First-principles data

BaScGeF (No. 129), +2% biaxial (110) strain at constant perpendicular cell length | r2SCAN meta-GGA | strain energy per atom: 6.095 meV/atom | avg. in-plane stress (+ = tension): 1.844 GPa
ZrTiTe4 (P2/m), -2.4% biaxial strain in the (100) plane | rev-vdW-DF2 | strain energy per atom: 9.081 meV/atom | avg. in-plane stress (+ = tension): -2.189 GPa
strontium hafnium vanadium oxide (SrHfV<sub>2</sub>O<sub>8</sub>) (No. 12), +0.75% uniaxial deformation along [001] | r2SCAN meta-GGA | strain energy per atom: 0.228 meV/atom | axial stress under uniaxial loading (tensile positive): 0.646 GPa
Ga<sub>9</sub>NAs<sub>8</sub> (No. 157), biaxial ε<sub>∥</sub> = +0.8%, (10-10) plane | PET-MAD-S 1.6+D3(BJ) (machine-learned potential) | strain energy per atom: 1.267 meV/atom | avg. in-plane stress (+ = tension): 1.224 GPa